| Formula | Space group | Case | Method | Remark | Result |
|---|---|---|---|---|---|
| SrZnGa | P63/mmc | - | HSE06 | doubtful: it relaxed to a cell whose proportions differ from the given one's by over 8%; without LO-TO splitting | top zone-centre optical mode 164 cm-1 |
| Mo₃NiRh₄ | I4/mmm | - | r²SCAN | metallic, and in good metals electrons carry most of the heat | Pugh's ratio B/G 2.15; longitudinal speed of sound 6.35 km/s; transverse elastic wave velocity vt 3.40 km/s; mean sound speed 3.80 km/s; θD 471 K; lower limit of lattice thermal conductivity 1.3 W m-1 K-1 |
| PdP₂S₆ | C2 | - | r2SCAN+rVV10 | - | me* 0.86 m0 |
| SrBi₃Fe₃TiO₁₂ | R3 | - | r2SCAN+U | - | E_f -2.00 eV per atom |
| CuPt₃O₆ | Cmmm | - | r2SCAN+U | - | calculated band gap 0.00 eV |
| InSiTe3 | R-3 | temperature: 600, bands: hse06, carriers: electrons, doping: 19 | phonons at Γ and the response to a field (r2SCAN+rVV10) | - | static permittivity entered in the AMSET transport calculation 16.9; effective polar-optical-phonon (POP) energy 17 meV |
| Mg₈Ga₂Ge | C2/m | - | r²SCAN | - | 4p-projected electron count per Ge site in the occupied bands 4.4; occupied Ge 4p band center relative to the Fermi level -2.86 eV |
| Rh₄Pd₅Si₄ | I4/m | - | r²SCAN | - | lightness (L*) 78; CIELAB a* 0.00; color parameter b* 5; CIELAB chroma C* 5 |